Calculated properties

Crystal; Symmetry; Functional; Remark; Magnetic moment [μB/atom]
tetragonal Mn5FeGe2; P-4m2; r2SCAN+rVV10; -; 0.4
cubic LiIrIn2; Fm-3m; r2SCAN meta-GGA; -; 0.0
monoclinic Sc4O4(OH)3F; Cm; r2SCAN meta-GGA; -; 0.0
monoclinic Y2Rh3Si5; C2/c; r2SCAN meta-GGA; -; 0.0
monoclinic PbPt(CN)4; P2/c; r2SCAN+rVV10; -; 0.0
monoclinic Cs4Cr3Br2Cl10; Cm; r2SCAN+U; the magnetic order is undecided; 0.5
orthorhombic Ge2N3H; Cmc2_1; r2SCAN meta-GGA; -; 0.0
hexagonal YNb3O6; P-62m; r2SCAN meta-GGA; -; 0.0
hexagonal close-packed technetium; -; r2SCAN+rVV10; -; 0.0
tetragonal BaNb4O6; P4/mmm; r2SCAN meta-GGA; -; 0.0
Mn3CoSb2Te2; P2/m; r2SCAN+rVV10; -; 1.6
rhombohedral Rb3BiF6; R-3; r2SCAN meta-GGA; -; 0.0
Ba2Pt; R-3m; r2SCAN+rVV10; -; 0.0
hexagonal Zr3Ru3SbAs2; P-62m; r2SCAN meta-GGA; -; 0.0
orthorhombic CeCr2B6; Immm; DFT (PBE); -; 0.0
hexagonal Sr2UN3Br; P-6m2; r2SCAN meta-GGA; -; 0.0